DFT (r2SCAN) gives Na3MgHP2O8 (space group P-1, #2) a C24 of -1.4 GPa, a C25 of 6.6 GPa, a C26 of 6.6 GPa, a C34 of 6.8 GPa, a C35 of 8.2 GPa and a C36 of -2.7 GPa.
DFT (PBEsol) predicts that ordered K2Se0.5Te0.5 (space group P4/mmm, #123) has a cell volume per atom of 40.5 Å^3/atom.